Simulation summary

According to r2SCAN+rVV10, Na₂MnTe₂ [#72] has a Bader partial charge averaged over Na sites of 0.85 e, a Bader partial charge averaged over Mn sites of 0.82 e and a Bader partial charge averaged over Te sites of -1.26 e. At the r2SCAN+rVV10 level, a film of trigonal Sb₂Te(0001) on tetragonal Bi₂O₂Se(103) shows a d_min (film–substrate) of 3.15 Å. According to r2SCAN+rVV10 with HSE06 band edges, trigonal SrMg₂Sb₂(101̄1) on cubic CdTe(100), fit 2 has a valence band lineup (film measured from the substrate) of 0.516 eV and a conduction band lineup (film measured from the substrate) of 0.519 eV. At the r2SCAN with HSE06 band edges level, Ni_Zn in BeZnSi₂P₄ [#82] (in the growth that favours it most) shows a formation energy in the +2 charge state with the Fermi level at the valence band maximum of 0.83 eV, a formation energy in the +1 charge state with the Fermi level at the valence band maximum of 0.44 eV, a formation energy in the 0 charge state with the Fermi level at the valence band maximum of 0.80 eV, a formation energy in the -1 charge state with the Fermi level at the valence band maximum of 1.99 eV and a formation energy in the -2 charge state with the Fermi level at the valence band maximum of 3.90 eV. At the r2SCAN+U level, Co2Si(P2O7)2 [C2/c] shows a root mean square displacement (RMSD) of P along the crystallographic a axis at 298 K of 0.070 Å, a root-mean-square displacement of phosphorus atoms along b at 298 K of 0.076 Å, a P c-axis RMS displacement at 298 K of 0.072 Å, a root mean square displacement (RMSD) of O along the crystallographic a axis at 298 K of 0.094 Å, a root-mean-square displacement of oxygen atoms along b at 298 K of 0.101 Å and an O c-axis RMS displacement at 298 K of 0.100 Å. At the r2SCAN with HSE06 band edges level, Vac_In in Li₄InAsO₆ [#5] (remark: further charges may be stable) shows a zero-phonon line energy E_ZPL for capture of an electron by the defect with charge -2 of 2.38 eV, a Franck–Condon shift for electron capture at charge -2 of 1.56 eV, a mean phonon energy ħω for electron capture at q = -2 of 64 meV, a HR factor S, lower limit (e⁻ capture, charge state -2) of 24.4, a classical CC-diagram barrier to nonradiative electron trapping by a defect of charge -2 of 0.11 eV and an emission peak energy for radiative electron capture in charge state -2 of 0.82 eV. At the r2SCAN+rVV10 with HSE06 band edges level, zircon-type TbVO₄(110) on orthorhombic Ca₂Si(100) (remark: 4f levels left out) shows a valence band lineup (film measured from the substrate) of -4.31 eV and a conduction band lineup (film measured from the substrate) of -0.53 eV. At the HSE06 level, the Y_Al-Cl_O complex in α-aluminum oxide [#167] (remark: shallow levels aren't counted) shows a highest thermodynamically stable charge state of 2 e. According to r2SCAN+D3(BJ), C substituting for N (site 1 of 6) in In5Al3N8 [Pm] (1 in 16) has a substitution energy of 3.69 eV. According to PBEsol, Li₆PO₅I [#216] has a volume per atom of 11.4 Å³ per atom. According to HSE06, Pb₂TiSnO₆ [#25] (on the lattice of Ba2TiSnO6) has a computed minimum vertical band gap of 3.314 eV. At the r²SCAN level, Nb₂Fe₃Si [#194] shows a net magnetization of 0.00 μ_B/atom. At the r²SCAN level, Au₂AgAl [#123] shows a total DOS at the Fermi energy calculated with SOC of 0.25 per eV per atom. According to r2SCAN+rVV10 with dielectric-dependent hybrid r2SCAN band edges, tetragonal Ga₂AsP(001) [zincblende (100)] on cubic CuBr(100), fit 2 (remark: not checked against measurements) has a valence band lineup (film measured from the substrate) of 1.15 eV and a conduction band lineup (film measured from the substrate) of 0.32 eV. According to r²SCAN, SrAgGa2Si [Imm2] has an average Bader volume per Sr atom of 18.7 Å3, an average Bader volume per Ag atom of 21.8 Å3, an average Bader volume per Ga atom of 19.7 Å3 and an average Bader volume per Si atom of 22.5 Å3. At the r²SCAN level, SrRu₂Ga₂B [#123] shows a reflectance trough wavelength of 740 nm and a dip reflectivity R_dip of 34 %. At the r²SCAN level, an A15 Zr₃Sn(1 0 0) slab (outermost layer Zr₂Sn, subsurface Zr and, on the other side, outermost layer Zr, subsurface Zr₂Sn) shows a mean surface energy γ of 1.58 J/m2 and a tensile surface stress averaged over both faces and all in-plane directions of 1.7 N/m. At the optPBE-vdW level, ordered PbS₀.₅Se₀.₅ [#160] shows a CBM effective mass of 0.31 m_0. At the r2SCAN shifted to the HSE06 gap level, Sr₄CeHfO₈ [#10] shows a long-wavelength refractive index of 1.89, an ε∞ of 3.58, a n(589 nm) of 1.92, a birefringence Δn at long wavelengths of 0.047, an optical anisotropy Δn (589 nm) of 0.053 and a νd of 39. At the r²SCAN level, Ca₂Pd₂Al [#15] shows a C46 of 4.2 GPa. According to r²SCAN, TaV2Ru [F-43m] has a modulus of the Ru atomic spin moment with SO coupling of 0.21 Bohr magnetons and a total ms (with SOC) of 0.72 μB per formula unit. At the r²SCAN level, YAgIn₅ [#123] shows a volume per atom of 24.6 Å³ per atom. At the r2SCAN+rVV10 level, Ni₂Al₂Se₅ [#164] shows a net magnetization of 0.00 μ_B/atom. At the r²SCAN level, ScMg₂Zn₉ [#166] shows a reflectance trough wavelength of 690 nm and a dip reflectivity R_dip of 61 %. At the r2SCAN with HSE06 band edges level, Cu_C in 3C-silicon carbide (remark: further charges may be stable) shows a (2+/3+) triple donor level above the valence band of 1.03 eV, a (2+/3+) triple donor level below the conduction band of 1.20 eV, a (1+/2+) double donor level above the valence band of 1.45 eV, a (1+/2+) double donor level below the conduction band of 0.78 eV, a (0/1+) donor level above the valence band of 1.83 eV and a (0/1+) donor level below the conduction band of 0.40 eV. At the r²SCAN level, SrPd₉As₂ [#141] shows a real permittivity ε′ at 633 nm of -6.2 and an imaginary part of the dielectric function at 633 nm of 22. At the r²SCAN level, BaLa₂NbN₄ [#63] shows a reflectivity (450 nm) of 25 %, a reflectivity (550 nm) of 19 %, a reflectivity (633 nm) of 13 % and a reflectivity (650 nm) of 12 %. At the r2SCAN+rVV10 level, Hf substituting for Sc in MgScNiCu [F-43m] (1 in 8) shows a near-Fermi-level density of states (DOS, window half-width ≈ 0.4 eV) of 0.620 states/eV per atom. At the r²SCAN level, CuPt2S4 [P2/m] (remark: without LO-TO splitting) shows a top zone-centre optical mode of 397 cm⁻¹. At the HSE06+BSE level, Na₂AlF₅ [#123] shows a binding energy Eb of the lowest-energy direct exciton of 2.027 eV, a lowest dipole-allowed exciton energy of 6.664 eV and a refractive index at λ = 589 nm from the Bethe–Salpeter equation of 1.382. According to r2SCAN+U, CoTiTeO₆ [#163] has an O c-axis RMS displacement at 298 K of 0.077 Å and a √⟨u_⊥c²⟩ of O at 298 K of 0.075 Å. According to r2SCAN and r2SCAN+rVV10, ordered AgGaTe₁.₅Se₀.₅ [#5] has a refractive index nb (E ∥ b) of 3.062, an index of refraction (polarization at polar angle 23° from z, azimuth 180° from x) of 3.069 and an index of refraction (polarization at polar angle 67° from z, azimuth 0° from x) of 3.082.